Calculated properties

[PET-OMat-S (machine-learned potential)] TaBiO5 (space group C2/c): volume of the conventional unit cell = 500.6 Å³, number of atoms in the cell = 28
[PET-MAD-S 1.6 (machine-learned potential)] Ca3NbAu4 (space group P4/mmm): cell volume V = 174.2 Å³, number of atoms in the cell = 8
[PET-OMat-S (machine-learned potential)] CoPt3Al4 (space group Im-3m): cell volume V (Z = 2) = 225.7 Å³, volume per atom = 14.11 Å³
[LDA] BaS3 (space group Cmcm): cell volume = 444.3 Å³, number of formula units Z = 4, volume per atom = 27.77 Å³
[PBEsol] ordered Sn0.125Ge0.25Si0.625 (space group Cm): unit cell volume (16 atoms) = 355.9 Å³
[r2SCAN] SrCaCu4O6 (space group Pmm2): unit cell volume = 152.9 Å³, number of formula units Z = 1
[HSE06] magnesium telluride (MgTe) (space group F-43m): unit cell volume (Z = 4) = 269.4 Å³
[r2SCAN] CsRb2BiF6 (space group R3): unit cell volume (hexagonal axes, Z = 3) = 686.1 Å³
[PBEsol] ordered Hf0.25Zr0.75N (space group P-6m2): volume of the conventional unit cell (8 atoms) = 93.48 Å³
[r2SCAN] Na2Cu5S5 (space group R3m): cell volume V (hexagonal axes) = 623.9 Å³, number of atoms in the cell = 36
[r2SCAN] SrNb4O11 (space group P6322): conventional cell volume = 421.8 Å³, number of formula units Z = 2, volume per atom = 13.18 Å³
[PBEsol] yttrium oxysulfide (Y2O2S) (space group P6_3/mmc): conventional cell volume (10 atoms) = 160.9 Å³
[HSE06] rhombohedral perovskite cesium germanium iodide: unit cell volume (hexagonal axes) = 632.7 Å³, number of formula units Z = 3
[MEAM (force field)] CoAl3 (space group P4/mmm): cell volume (4 atoms) = 56.37 Å³
[PBE] zinc-blende Sn0.5Ge0.5: unit-cell volume (8 atoms) = 240.0 Å³
[MACE-MPA-0 (machine-learned potential)] Li3Sc3Ag3Al2Ga (space group Imm2): volume of the conventional unit cell (Z = 2) = 409.6 Å³
[r2SCAN] B20 osmium monosilicide: volume of the conventional unit cell (8 atoms) = 108.2 Å³
[rev-vdW-DF2] LaBi2Se (space group Cmcm): cell volume (16 atoms) = 503.5 Å³, volume per atom = 31.47 Å³
[PET-OMat-S (machine-learned potential)] Ni3Co4Ag (space group Cm): volume of the conventional unit cell = 186.9 Å³, number of atoms in the cell = 16, volume per atom = 11.68 Å³
[PBEsol] LaTaSbO6 (space group P312): cell volume V = 129.6 Å³, number of formula units Z = 1
[PBEsol] ordered Zr0.5Ti0.5O2 (space group P2_1): volume of the conventional unit cell (12 atoms) = 126.6 Å³, volume per atom = 10.55 Å³
[r2SCAN] Cs4CdSbAs (space group R3m): volume of the conventional unit cell (hexagonal axes) = 1099 Å³, number of atoms in the cell = 21
[MACE-MPA-0 (machine-learned potential)] Be2SnGeAs4 (space group I-4): unit cell volume = 343.5 Å³, number of formula units Z = 2, volume per atom = 21.47 Å³
[HSE03] Zr4GeC2As (space group P-6m2): unit-cell volume = 130.8 Å³, number of atoms in the cell = 8